Calculated properties

Formula & Space group & Case & Theory & Result \\
\hline
tetragonal Rb3(AsF6)F & P4/mbm & - & r²SCAN & F 2p electron count per atom (filled states) 5.6; occupied F 2p band centre relative to the VBM -5.00 eV \\
Li2CdGeS4 & Pmn21 & at 300 K & r²SCAN & Λ_median of heat-carrying phonons 120 nm; median group velocity of heat-carrying phonons 2.0 km/s; thermal-conductivity-weighted median phonon lifetime 46 ps \\
Pnma LaAsTe(001) on Fd-3m Si(100) & - & - & r2SCAN+rVV10 with HSE06 band edges & valence-band edge of LaAsTe above that of Si 0.06 eV; conduction-band edge of LaAsTe above that of Si -0.60 eV \\
monoclinic Na2BaPuBr8 & P2/m & - & r2SCAN+rVV10 shifted to the HSE06 gap & computed absorption onset relative to the band gap 0.32 eV; absorption threshold for vertical transitions at α = 10 μm⁻¹ 3.94 eV; direct absorption coefficient at 589 nm 3.1 per μm; maximum theoretical PV efficiency for a 0.5-micrometer-thick absorber (direct absorption only) 20.4 % \\